Calculated properties

C2H4O2SSe (Pc, #7) | HISS | mean electron mass 1.04 m_e